Computed values

At the DFT-r2SCAN level, monoclinic IrNa₂K₃O₆ (C2/m) shows an average volume of potassium atoms by Bader partitioning of 17.8 Å³, an average volume of sodium atoms by Bader partitioning of 8.3 Å³, an average volume of iridium atoms by Bader partitioning of 10.4 Å³ and an average volume of oxygen atoms by Bader partitioning of 15.2 Å³. At the DFT-r2SCAN level, triclinic IrPdAg₂F₈ (P1̄) shows a heat capacity per unit mass at constant volume and 298 K of 0.386 J g⁻¹ K⁻¹.